Calculated properties

rev-vdW-DF2 run on Ca7Bi3O2 [Cmmm, #65] finished: cell volume V (24 atoms) = 587.5 Å³
r²SCAN run on CaPdH2 [P4/mmm] finished: conventional cell volume = 48.00 Å³, number of formula units Z = 1
r²SCAN run on AgCo3O6 [Cmcm, #63] finished: volume of the conventional unit cell = 491.6 Å³, number of formula units Z = 4
r²SCAN run on HfZr2Fe3 [P4/mmm, #123] finished: volume of the unit cell = 95.28 Å³, number of atoms in the cell = 6
HSE run on BeGeAsP [Cc, #9] finished: cell volume (Z = 4) = 296.2 Å³
r²SCAN run on Fe5CoSi2 [P-4m2, #115] finished: volume of the unit cell = 88.08 Å³, number of formula units Z = 1, volume per atom = 11.01 Å³
r²SCAN run on CdCu6Si [P-6m2, #187] finished: unit cell volume = 100.5 Å³, number of atoms in the cell = 8
GFN1-xTB (tight binding) run on elemental silicon [Ia-3, #206] finished: cell volume = 322.7 Å³, number of atoms in the cell = 16